Simulation summary

Crystal, Space group, System, Method, Remark, Result
P-3m1 La2O2S(0001) on Fdd2 Au2O3(010), -, -, r²SCAN+rVV10, -, separation work 1.69 J m⁻²; shortest distance across the interface 2.01 angstrom; interfacial dipole -1.57 eV
Mn₄InGaC₂, P6̄m2, -, DFT-r2SCAN, -, ΔH_f -0.11 eV/atom
Ba₃Tc₂O₉, R3̄m, -, DFT-r2SCAN, -, spontaneous magnetization 0.12 T; electron spin polarisation at ε_F 100 %
ScZrFe2Si2C, Cm, -, DFT-r2SCAN, -, single-crystal elastic constant C46 2.7 GPa
LiTlTcF₆, P3̄1c, -, DFT-r2SCAN, -, zz component of the Li electric-field-gradient tensor in its principal axis system -0.02 ×10²¹ V/m²; Li quadrupolar asymmetry parameter η_Q 0.00; unsigned quadrupole coupling constant (QCC) of Li 0.019 MHz; frequency of the uppermost Li NQR line 0.010 MHz; zz component of the Tl electric-field-gradient tensor in its principal axis system -8.93 ×10²¹ V/m²; Tl quadrupolar asymmetry parameter η_Q 0.00
NbW3Mo8, Cmmm, "(010) surface, 14.1 Å film", DFT-PBEsol, -, specific surface energy 3.79 J m⁻²
RuP₃, P1̄, n-type conduction, HSE06 + spin-orbit coupling, -, "S (300 K, doping 1e+18 cm⁻³) -530 uV/K; S (300 K, doping 1e+19 cm⁻³) -334 uV/K; S (300 K, doping 1e+20 cm⁻³) -159 uV/K; S (300 K, doping 1e+21 cm⁻³) -58 uV/K"
NiPd, Cmcm, -, DFT-r2SCAN, -, calculated band gap 0.00 eV
PbGe₂Si₅, I4̄2m, -, DFT-PBEsol, -, wavenumber of the lowest-lying optical phonon at the Brillouin zone centre (negative if imaginary) 69.22 cm⁻¹
ScRu₄Sn₆, I4̄2m, "(001) surface plane, 4.9 Å thick layer", DFT-HSE06, doubtful: it includes the strain energy of another functional's geometry, specific surface energy 1.59 J m⁻²
K2LiCdCl5, Cmc21, -, r²SCAN+rVV10, -, square root of the per-axis mean-square displacement (MSD) of K at 0 K 0.068 angstrom; square root of the per-axis mean-square displacement (MSD) of Li at 0 K 0.099 angstrom; square root of the per-axis mean-square displacement (MSD) of Cd at 0 K 0.047 angstrom; square root of the per-axis mean-square displacement (MSD) of Cl at 0 K 0.064 angstrom
YRhSn, Pnma, -, DFT-r2SCAN, -, reflectivity at 450 nm 42 %; reflectivity at 550 nm 47 %; reflectivity at 633 nm 47 %; reflectivity at 650 nm 46 %
Au₂ZrSn, P4/mmm, -, DFT-r2SCAN, -, avg. Bader charge (Au) -0.83 e; avg. Bader charge (Zr) 1.61 e; avg. Bader charge (Sn) 0.06 e
CdBi₂O₄, C2/m, -, DFT-HSE06, doubtful, electron effective mass 0.79 m_0
α-RhBi₂, -, -, HSE06 + spin-orbit coupling, -, relaxation-time-normalized electrical conductivity of the undoped crystal along its most conductive axis at 300 K 16 ×10¹⁸ per Ω m s; relaxation-time-normalized electrical conductivity of the undoped crystal along its most conductive axis at 600 K 26 ×10¹⁸ per Ω m s; relaxation-time-normalized electrical conductivity of the undoped crystal along its most conductive axis at 900 K 39 ×10¹⁸ per Ω m s; second-highest principal conductivity over scattering time at 300 K without doping 14 ×10¹⁸ per Ω m s; second-highest principal conductivity over scattering time at 600 K without doping 26 ×10¹⁸ per Ω m s; second-highest principal conductivity over scattering time at 900 K without doping 39 ×10¹⁸ per Ω m s
Ca₃PN(110) grown on HgCdTe₂(100) [zincblende (110)], -, -, r²SCAN+rVV10, -, separation work 1.12 J m⁻²; shortest distance across the interface 2.23 angstrom; interfacial dipole -2.23 eV
Sr₂RhPd₃Bi₄, P4̄m2, -, r²SCAN+rVV10, -, plasma energy 4.09 eV; root-mean-square Fermi velocity 5.37 ×10⁵ m/s; ρλ 17.0 ×10⁻¹⁶ Ω m²; lowest plasma frequency ω_p 1.64 eV; largest intraband plasma frequency 4.87 eV; ρ × λ (best axis) 12.0 ×10⁻¹⁶ Ω m²
GdCrO3, Pnma, -, r²SCAN+U, -, compression modulus 203 GPa
RbTbS₂, R3̄m, -, DFT-HSE06, -, high-frequency dielectric constant 4.37; refraction index 2.09; birefringence Δn 0.198; R (below E_g) 0.125; electronic part of the polarisability (α_el) 13.7 Å³ per formula unit
GeSi₁₃, R3m, -, DFT-PBEsol, -, wavenumber of the lowest-lying optical phonon at the Brillouin zone centre (negative if imaginary) 57.17 cm⁻¹; directionally averaged lattice thermal conductivity κ_L at 300 K 62.04 W/m·K; basal-plane (⊥ c) lattice thermal conductivity at T = 300 K 72.17 W/m·K; lattice thermal conductivity in the c direction at 300 K 41.78 W/m·K; isotropic average of the lattice thermal conductivity tensor at 300 K in the absence of isotopic disorder 66.68 W/m·K
Nb3Ga on c-BN(110), -, -, DFT-r2SCAN, -, interface energy per unit area 3.40 J m⁻²
Sr5Si3, I4/mcm, -, HSE06 + spin-orbit coupling, -, Seebeck coefficient along a at zero doping and T = 300 K 56 uV/K; Seebeck coefficient along a at zero doping and T = 600 K 35 uV/K; Seebeck coefficient along a at zero doping and T = 900 K 7 uV/K; Seebeck coefficient along c at zero doping and T = 300 K -29 uV/K; Seebeck coefficient along c at zero doping and T = 600 K -42 uV/K; Seebeck coefficient along c at zero doping and T = 900 K -35 uV/K
Mn₆N, P3̄1m, biaxially strained by +0.8% in the (0001) plane, PBEsol+DMFT, -, largest paramagnetic-state d-shell local moment at long times 0.601 Bohr magnetons; largest instantaneous d-shell moment m_inst 2.170 Bohr magnetons; m*/m_band 1.798
CuInS₂(110) grown on GaAs(110), -, -, r²SCAN+rVV10 with dielectric-dependent hybrid r²SCAN band edges, this method missed its lab check, conduction-band offset (CuInS₂ minus GaAs) -0.54 eV